| compound | symmetry | system | method | remark | result |
|---|---|---|---|---|---|
| amorphous 55Ga<sub>2</sub>O<sub>3</sub>·45SiO<sub>2</sub> | - | - | r2SCAN+rVV10 | a learned potential made the glass | density 4.133 g/cm³; Young's modulus 85.343 GPa; mean coordination of the cations 4.342; mean bond length 1.819 Å; formation energy -2.273 eV/atom |
| TiV5 | C2/m | (101) surface | PBEsol | - | surface energy 2.48 J/m² |
| ZnGdSi | P-6m2 | - | PBEsol | - | elastic constant C12 59.05 GPa; elastic constant C13 43.07 GPa; elastic constant C33 129.9 GPa; elastic constant C44 71.52 GPa; largest spin moment on one atom 7.050 μB; Poisson's ratio (Hill average) 0.193 |
| CdI2-type hafnium diselenide | - | 2D slab, 4 layers thick | PET-MAD-S 1.6+D3(BJ) (machine-learned potential) | - | cleavage energy 0.34 J/m² |
| SnLa<sub>4</sub>Mg<sub>3</sub> | R-3m | - | N12-SX | - | computed band gap 0.00 eV |
| C<sub>10</sub>H<sub>8</sub>CoN<sub>6</sub>O<sub>4</sub>S<sub>2</sub>(011) surface | P-1 | half a plane of S termination above half a plane of CN, half a plane of Co, half a plane of CN, half a plane of S and HO, from the bulk band edges | HSE06 | - | surface electron affinity 4.24 eV |
| KNaNdNbO5 | P4/nmm | (101) surface, ending in half a plane of Na over half a plane of Na and 2 O, from the bulk band edges | HSE06 | 4f levels left out | surface ionization energy 5.17 eV |
| Al<sub>2</sub>MnCr<sub>2</sub>Mo(001) surface | P4mm | - | r²SCAN | - | adsorption energy of whole CH4 in r2SCAN -0.06 eV |
| CuAcTeO<sub>6</sub> | P312 | - | HSE06 | - | computed band gap 2.63 eV |
| Na2Sr3PbO6 | C2/m | - | r²SCAN | - | formation energy -2.18 eV per atom |
| Fe2CoAl | Immm | (011) surface | r²SCAN | - | surface energy 2.49 J/m² |
| Ru<sub>3</sub>NiCe<sub>2</sub>Si<sub>4</sub> | P-4m2 | - | r²SCAN | - | shear modulus 79 GPa; Young's modulus 198 GPa |
| Zn<sub>5</sub>Cr | P-62m | - | r²SCAN | - | formation energy 0.01 eV per atom |
| RhIn<sub>2</sub>K<sub>3</sub>O<sub>6</sub> | C2/m | - | r2SCAN shifted to the HSE06 gap | - | onset of direct absorption at 1 per μm 3.77 eV; computed onset above band gap 0.44 eV; onset of direct absorption at 10 per μm 5.38 eV; direct absorption at 589 nm 0.00 per μm; efficiency of an ideal solar cell 0.5 μm thick by direct absorption 0.4 % |
| In<sub>3</sub>Au<sub>3</sub>Sb | R-3 | - | r²SCAN | - | interband ε2 (0.5 eV) 171; interband ε2 (0.75 eV) 86; interband ε2 (1 eV) 59; interband ε2 (1.25 eV) 41; interband ε2 (1.5 eV) 28; interband ε2 (2 eV) 17 |
| TlCl | Cmcm | - | r2SCAN+rVV10 | - | electrons per atom (filled shells, Tl 6s) 1.8; band centre from the valence band top (filled shells, Tl 6s) -3.50 eV; electrons per atom (filled shells, Tl 6p) 0.8; electrons per atom (filled shells, Cl 3p) 5.4; band centre from the valence band top (filled shells, Cl 3p) -2.08 eV |
| SnCSi | Imm2 | biaxial ε<sub>∥</sub> = +2.4%, (001) plane | r²SCAN | - | density of states within about 0.2 eV of the Fermi level 0.143 states/eV per atom; energy relative to the unstrained cell 10.76 meV/atom; mean in-plane stress, positive in tension 4.097 GPa |
| TaAlCa<sub>2</sub>O<sub>6</sub> | P4mm | - | r²SCAN | - | energy above hull 105 meV/atom; cohesive energy 6.54 eV/atom; density 5.59 g/cm³; formation energy with spin-orbit coupling -3.259 eV/atom |
| Al<sub>3</sub>PdRu<sub>2</sub> | P4/mmm | - | r²SCAN | - | absorption of a small sphere in water (400 to 700 nm) 19 μm²/μm³; absorption of a small sphere in water (700 to 1350 nm) 9.8 μm²/μm³ |
| HfMoAl6 | P4/mmm | - | r²SCAN | - | volume 15.8 Å³ per atom |
| SnCoIn<sub>2</sub> | F-43m | - | rev-vdW-DF2 | doubtful: it includes the strain energy of another functional's geometry | formation energy 0.45 eV per atom |
| Mg2Pt3Al | P-3m1 | - | r²SCAN | - | reflectance (450 nm) 59 %; reflectance (550 nm) 55 %; reflectance (633 nm) 63 %; reflectance (650 nm) 65 % |
| HfPu<sub>6</sub>O<sub>12</sub> | R-3 | - | r²SCAN | - | bulk modulus 162 GPa |
| RhYLa<sub>2</sub> | Pnma | - | r²SCAN | - | states at the Fermi level 0.89 per eV per atom |